orthorhombic Hf₂AgZn₃ [Fmmm]; r2SCAN; reflectance at 450 nm: 46 %; reflectance at 550 nm: 55 %; reflectance at 633 nm: 60 %; reflectance at 650 nm: 60 %
monoclinic In₇Sn₃Bi₂ [P2/m]; r2SCAN; reflectance at 450 nm: 83 %; reflectance at 550 nm: 84 %; reflectance at 633 nm: 84 %; reflectance at 650 nm: 84 %